Calculations on a dilute solid solution of manganese in HfTiN₂ in #123 with r²SCAN (remark: it replaces Ti; with a chemical potential of -2.13 eV for the replaced atom) yield an enthalpy of solution from the pure element of 0.03 eV. With r2SCAN+rVV10, we obtain for a dilute solid solution of titanium in δ-Sb₂Te (remark: it replaces Sb; with a chemical potential of 0.0 eV for the replaced atom) an enthalpy of solution from the pure element of -1.45 eV. Calculations on a dilute solid solution of scandium in hexagonal Mn₃Ge in #194 with r²SCAN (remark: it replaces Mn; with a chemical potential of -0.05 eV for the replaced atom) yield an enthalpy of solution from the pure element of -0.16 eV. Calculations on a dilute solid solution of copper in β-W with r²SCAN (remark: it replaces W) yield an enthalpy of solution from the pure element of 1.18 eV, a solute-induced volume change of -4.9 Å³ per solute atom and a maximum binding energy between the solute and a neighbouring vacancy of 0.13 eV. With r²SCAN, we obtain for a dilute solid solution of antimony in Hf₃Cu₄Si₂ in #189 (remark: it replaces Si; with a chemical potential of -1.57 eV for the replaced atom) an enthalpy of solution from the pure element of -0.25 eV. With r²SCAN, we obtain for a dilute solid solution of tin in LaNi₂Al₃ in #63 (remark: it replaces Al; with a chemical potential of -0.96 eV for the replaced atom) an enthalpy of solution from the pure element of -0.54 eV. Calculations on a dilute solid solution of manganese in CaF2-type CoSi₂ with r²SCAN (remark: it replaces Co; with a chemical potential of -1.2 eV for the replaced atom) yield an enthalpy of solution from the pure element of 0.17 eV. With r²SCAN, we obtain for a dilute B solute on Si's site in Y3Rh2Si3 in Cmcm (remark: with a chemical potential of -1.31 eV for the replaced atom) an enthalpy of solution from the pure element of 0.26 eV.